Computed values

ordered RuI2.5Cl0.5 (#38) by r2SCAN+rVV10 -> resistivity times mean free path along worst axis 904 ×10⁻¹⁶ Ω m²
Ba3Ag9In2 (#71) by DFT-r2SCAN -> resistivity times mean free path along worst axis 24.2 ×10⁻¹⁶ Ω m²
CoNiPd (#12) by DFT-r2SCAN -> resistivity times mean free path along worst axis 13.1 ×10⁻¹⁶ Ω m², spin polarisation of current 52 %